r²SCAN predicts that trigonal KBa₂Nb₃O₉ in P3̄m1 has an electrical resistivity of a square nanowire 8 nm wide at 300 K (r2SCAN, with any SOC correction) of 39.0 μΩ cm, a Drude relaxation time at 300 K of 23.6 fs, a ρph(77 K) from Ziman's formula (r2SCAN, with any SOC correction) of 0.65 μΩ cm, a r2SCAN plasma frequency of 3.80 eV, a r2SCAN phonon-limited temperature coefficient of resistivity α at 300 K with any correction for spin-orbit coupling of 0.506 % per K and a maximum-to-minimum directional resistivity ratio from r2SCAN with any spin-orbit coupling correction of 1.06.